Computed values

When the platinum iridium telluride Pt$_3$IrTe$_8$ [C2/m, #12] is calculated with r²SCAN+rVV10, the layer thickness between outermost nuclei is 2.88 Å, the layer strain when freed is -2.9 %, the layer spacing in the crystal is 5.31 Å and the shortest contact between layers is 3.46 Å. We ran r2SCAN meta-GGA on SrCuP2 [Cmcm] and found that its plasma frequency is 5.55 eV, its rms Fermi velocity is 9.40 ×10⁵ m/s, its resistivity times mean free path is 15.9 ×10⁻¹⁶ Ω m², its lowest plasma frequency is 1.22 eV, its highest plasma frequency is 7.62 eV and its resistivity times mean free path along best axis is 8.96 ×10⁻¹⁶ Ω m². When the rubidium cerium beryllium selenide RbCeBeSe$_3$ [P2$_1$/m, #11] is calculated with r²SCAN+rVV10, the electrons per atom (filled shells, Rb 4p) is 6.0, the band centre from the valence band top (filled shells, Rb 4p) is -11.74 eV, the electrons per atom (filled shells, Ce 5d) is 1.7, the electrons per atom (filled shells, Ce 4f) is 1.2, the band centre from the valence band top (filled shells, Ce 4f) is -0.30 eV and the electrons per atom (filled shells, Se 4p) is 4.7. When TiWFe4 [F-43m] is calculated with r2SCAN meta-GGA, the site moments (Ti) is -0.33 μB, the site moments (W) is -0.03 μB and the site moments (Fe) is 2.46 μB. We ran r²SCAN+rVV10 with HSE06 band edges on the cubic BaZrO$_3$(100)/rhombohedral CsGeI$_3$(11$\bar{2}$0) interface, coincidence cell 2 and found that its valence offset (film less substrate) is -0.487 eV and its conduction offset (film less substrate) is 3.12 eV. When the niobium vanadium silicide Nb$_2$VSi$_2$ [P4/mbm, #127] is calculated with GGA-PBEsol, the elastic constant C33 is 314.5 GPa, the elastic constant C44 is 156.6 GPa, the Poisson's ratio (Hill average) is 0.242, the longitudinal speed of sound in a polycrystal is 7.543 km/s, the transverse speed of sound in a polycrystal is 4.401 km/s and the elastic Debye temperature is 592.5 K. When K$_2$TeS$_4$ [C2/m, #12] is calculated with r²SCAN+rVV10, the electron density of states mass is 2.8 m_e, the effective density of conduction states at 300 K is 1.2e+20 per cm³, the distance to the next conduction band is 0.09 eV, the hole mass is 1.1 m_e, the hole density of states mass is 4.2 m_e and the effective density of valence states at 300 K is 2.2e+20 per cm³. We ran HSE06 hybrid DFT on C$_{15}$H$_{11}$NO$_4$ [P$\bar{1}$, #2] and found that its calculated band gap is 3.68 eV. We ran HSE06 hybrid DFT on the sodium calcium ruthenium oxide NaCa$_3$RuO$_6$ [R$\bar{3}$c, #167] and found that its electronic permittivity is 4.33, its refractive index is 2.08, its birefringence is 0.072, its reflectance below the gap is 0.123 and its electronic polarisability is 17.1 Å³ per formula unit. When Pt3Al [I4/mcm] is calculated with r2SCAN meta-GGA, the mean Bader charge (Pt) is -0.74 e and the mean Bader charge (Al) is 2.21 e. When recoil-free γ-ray resonance absorption by ruthenium-99 in barium manganese ruthenium oxide BaMnRuO$_6$ [P312, #149] is calculated with r2SCAN meta-GGA, the isomer shift against Ru metal (Ru) is 0.28 mm/s, the quadrupole coupling (Ru) is -0.72 mm/s, the field gradient Vzz (Ru) is -9.27 ×10²¹ V/m² and the field gradient's asymmetry (Ru) is 0.22. We ran GGA-PBEsol on the calcium neodymium tin oxide Ca$_2$Nd$_2$Sn$_2$O [I4/mmm, #139] and found that its shear modulus is 30 GPa and its Young's modulus is 76 GPa. When SrPd9Al2 [I41/amd] is calculated with r2SCAN meta-GGA, the unscreened plasma energy of free electrons is 4.17 eV, the least unscreened plasma energy over polarisations is 3.86 eV, the plasmonic quality −ε1/ε2 at 633 nm is 0.08, the sunlight absorbed by an opaque piece is 40 %, the daylight through a 10 nm film is 25 % and the width of hyperbolic range is 0.00 eV. We ran r2SCAN meta-GGA on the calcium iridium antimonide CaIr$_2$Sb$_2$ [P4/nmm, #129] and found that its colour CIELAB (L*) is 74, its colour CIELAB (a*) is 6, its colour CIELAB (b*) is 12 and its colour CIELAB (C*) is 14. When chalcopyrite zinc tin antimonide (under biaxial strain of -0.75% in the (110) plane) is calculated with GGA-PBEsol (remark: without LO-TO splitting), the top optical phonon is 204 cm⁻¹. When ScMg$_2$Zn$_3$ intermetallic [P$\bar{3}$m1, #164] is calculated with r2SCAN meta-GGA, the wavelength (dip in reflectance) is 500 nm and the reflectance (dip in reflectance) is 54 %.